First-principles data

Cu$_2$Pd$_7$Ba$_3$ [R$\bar{3}$m] by DFT-r2SCAN => elastic modulus c$_{11}$ 139 GPa, elastic modulus c$_{12}$ 73.9 GPa, elastic modulus c$_{13}$ 60.6 GPa, elastic modulus c$_{33}$ 145 GPa, elastic modulus c$_{44}$ 30.4 GPa, elastic modulus c$_{14}$ 8.3 GPa
MgY$_8$C$_4$ [C2/m] by DFT-r2SCAN => elastic modulus c$_{44}$ 32.6 GPa, elastic modulus c$_{55}$ 20.2 GPa, elastic modulus c$_{66}$ 27.8 GPa, elastic modulus c$_{15}$ 6.6 GPa, elastic modulus c$_{25}$ 11.1 GPa, elastic modulus c$_{35}$ -9.5 GPa
Sn$_2$Pd$_2$Sr [C2/m] by DFT-r2SCAN => elastic modulus c$_{46}$ -8.3 GPa
Sr7Mn4O15 [P21/c] by r2SCAN+U => elastic modulus c$_{44}$ 55.6 GPa, elastic modulus c$_{55}$ 70.5 GPa, elastic modulus c$_{66}$ 69.4 GPa, elastic modulus c$_{15}$ -13.9 GPa, elastic modulus c$_{25}$ -1.3 GPa, elastic modulus c$_{35}$ -23.1 GPa
La5SbSe4 [Immm] by r2SCAN+rVV10 => elastic modulus c$_{44}$ 20.0 GPa, elastic modulus c$_{55}$ 78.8 GPa, elastic modulus c$_{66}$ 19.8 GPa
SrHf(BO3)2 [R-3] by DFT-r2SCAN => elastic modulus c$_{11}$ 255 GPa, elastic modulus c$_{12}$ 77.4 GPa, elastic modulus c$_{13}$ 76.9 GPa, elastic modulus c$_{33}$ 115 GPa, elastic modulus c$_{44}$ 37.1 GPa, elastic modulus c$_{14}$ 17.0 GPa
InNiSe$_2$ [Cc] by DFT-r2SCAN => elastic modulus c$_{46}$ -1.2 GPa
C$_{10}$H$_{12}$N$_4$O [P2/c] by r2SCAN+rVV10 => elastic modulus c$_{11}$ 31.8 GPa, elastic modulus c$_{12}$ 12.3 GPa, elastic modulus c$_{13}$ 6.4 GPa, elastic modulus c$_{22}$ 19.9 GPa, elastic modulus c$_{23}$ 8.7 GPa, elastic modulus c$_{33}$ 16.8 GPa
C$_7$H$_{17}$EuO$_{11}$ [P$\bar{1}$] by r2SCAN+rVV10 => elastic modulus c$_{11}$ 62.6 GPa, elastic modulus c$_{12}$ 29.6 GPa, elastic modulus c$_{13}$ 22.8 GPa, elastic modulus c$_{22}$ 61.7 GPa, elastic modulus c$_{23}$ 21.0 GPa, elastic modulus c$_{33}$ 32.7 GPa
CuGdGe [P6$_3$/mmc] by DFT-r2SCAN => elastic modulus c$_{11}$ 204 GPa, elastic modulus c$_{12}$ 58.4 GPa, elastic modulus c$_{13}$ 60.5 GPa, elastic modulus c$_{33}$ 111 GPa, elastic modulus c$_{44}$ 58.7 GPa
Pb3ZrTi2O9 [Cm] by DFT-r2SCAN => elastic modulus c$_{11}$ 119 GPa, elastic modulus c$_{12}$ 66.0 GPa, elastic modulus c$_{13}$ 64.7 GPa, elastic modulus c$_{22}$ 249 GPa, elastic modulus c$_{23}$ 77.9 GPa, elastic modulus c$_{33}$ 231 GPa
RbGeBr$_3$ (rubidium germanium bromide) [Pna2$_1$] by r2SCAN+rVV10 and r2SCAN => elastic modulus c$_{44}$ 5.9 GPa, elastic modulus c$_{55}$ 7.1 GPa, elastic modulus c$_{66}$ 9.5 GPa
IrRhCrV [Pmmm] by DFT-r2SCAN => elastic modulus c$_{11}$ 387 GPa, elastic modulus c$_{12}$ 184 GPa, elastic modulus c$_{13}$ 199 GPa, elastic modulus c$_{22}$ 338 GPa, elastic modulus c$_{23}$ 171 GPa, elastic modulus c$_{33}$ 349 GPa
Gd$_4$Sr$_3$O$_9$ [R3] by DFT-r2SCAN => elastic modulus c$_{11}$ 187 GPa, elastic modulus c$_{12}$ 93.4 GPa, elastic modulus c$_{13}$ 62.1 GPa, elastic modulus c$_{33}$ 210 GPa, elastic modulus c$_{44}$ 33.7 GPa, elastic modulus c$_{14}$ 1.8 GPa
MnCs$_2$Te$_2$ [Ibam] by r2SCAN+rVV10 => elastic modulus c$_{44}$ 0.5 GPa, elastic modulus c$_{55}$ 6.4 GPa, elastic modulus c$_{66}$ 2.5 GPa
ZnS$_2$O$_7$ (zinc disulfate) [P$\bar{1}$] by DFT-r2SCAN => elastic modulus c$_{45}$ -6.1 GPa, elastic modulus c$_{46}$ -2.2 GPa, elastic modulus c$_{56}$ 3.3 GPa
AgMg(SO4)2 [P21/c] by DFT-r2SCAN => elastic modulus c$_{46}$ -1.3 GPa
La6ZnIn5 [Cmmm] by DFT-r2SCAN => elastic modulus c$_{44}$ 39.3 GPa, elastic modulus c$_{55}$ 40.6 GPa, elastic modulus c$_{66}$ 8.7 GPa
hexagonal Bi2 Fe1 Tb6 [P6̄2m, hexagonal] by r2SCAN+rVV10 => elastic modulus c$_{11}$ 95.7 GPa, elastic modulus c$_{12}$ 48.2 GPa, elastic modulus c$_{13}$ 41.5 GPa, elastic modulus c$_{33}$ 83.7 GPa, elastic modulus c$_{44}$ 45.6 GPa
ScZr2NiCu2Al3 [Amm2] by DFT-r2SCAN => elastic modulus c$_{44}$ 65.7 GPa, elastic modulus c$_{55}$ 100 GPa, elastic modulus c$_{66}$ 99.3 GPa
OsScB$_2$ [Pnma] by DFT-r2SCAN => elastic modulus c$_{44}$ 181 GPa, elastic modulus c$_{55}$ 169 GPa, elastic modulus c$_{66}$ 92.9 GPa
SrCaCu2Zn2 [P-3m1] by DFT-r2SCAN => elastic modulus c$_{11}$ 83.9 GPa, elastic modulus c$_{12}$ 50.1 GPa, elastic modulus c$_{13}$ 35.2 GPa, elastic modulus c$_{33}$ 50.1 GPa, elastic modulus c$_{44}$ 18.8 GPa, elastic modulus c$_{14}$ 0.4 GPa
Eu$_4$LiB$_3$N$_6$ [Im$\bar{3}$m] by DFT-r2SCAN => elastic modulus c$_{11}$ 135 GPa, elastic modulus c$_{12}$ 56.0 GPa, elastic modulus c$_{44}$ 44.0 GPa
AuAgPd$_6$ [C2/m] by DFT-r2SCAN => elastic modulus c$_{46}$ -1.0 GPa